YAg3PdO4 (P-1) by r2SCAN meta-GGA -> density 7.23 g/cm³, energy above competing phases 140 meV/atom, cohesive energy 4.33 eV/atom
As22Ge14Se64 glass by r²SCAN+rVV10 (remark: a learned potential made the glass) -> density 4.23 g/cm³
Sc3ZrCo8 (R3m) by r2SCAN meta-GGA -> density 7.05 g/cm³
Ba2CuZn3Sn4 (P-4m2) by r2SCAN meta-GGA -> density 6.70 g/cm³
Ag2InBS4 (I-4) by r²SCAN+rVV10 -> density 4.89 g/cm³, energy above competing phases 13 meV/atom, cohesive energy 3.89 eV/atom
Cs3MnH5 (I4/mcm) by r2SCAN meta-GGA -> density 3.49 g/cm³, energy above competing phases -28 meV/atom, cohesive energy 2.14 eV/atom
ScMgB (P-3m1) by r²SCAN+rVV10 -> density 2.67 g/cm³, energy above competing phases 20 meV/atom, cohesive energy 4.56 eV/atom, states at Fermi level 0.65 per eV per atom
NaZnAl2N3 (Pnc2) by r2SCAN meta-GGA -> density 3.82 g/cm³, energy above competing phases 31 meV/atom, cohesive energy 4.40 eV/atom
Ba4CaGa2Sb (I4/mcm) by r2SCAN meta-GGA -> density 4.53 g/cm³, energy above competing phases 21 meV/atom, cohesive energy 2.97 eV/atom, states at Fermi level 0.41 per eV per atom
BaRuO4 (I41/amd) by r2SCAN meta-GGA -> density 4.43 g/cm³, energy above competing phases 36 meV/atom, cohesive energy 5.06 eV/atom
Ti2CrMo3 (R-3m) by r2SCAN meta-GGA -> density 7.585 g/cm³, mean distance to the nearest neighbour 2.671 Å, lattice constant a 5.197 Å, lattice constant c 12.23 Å, mean distance from Cr to its 6 nearest neighbours 2.531 Å, mean distance from Mo to its 6 nearest neighbours 2.576 Å
HfV3Pb2C2 (P3m1) by r2SCAN meta-GGA -> density 10.50 g/cm³, mean distance to the nearest neighbour 2.318 Å, lattice constant a 3.242 Å, lattice constant c 13.37 Å, mean distance from the Pb site to its 12 nearest neighbours 3.129 Å